Simulation summary

Crystal & Symmetry & System & Method & Result \\
\hline
MgPSe2S & C2/m & at 300 K & r2SCAN+rVV10 & frequency below which heat is carried (50%) 42 cm-1; frequency below which heat is carried (90%) 77 cm-1 \\
Ce2(CN2)N2 & P-3m1 & at 300 K & r²SCAN & frequency below which heat is carried (90%) 157 cm-1 \\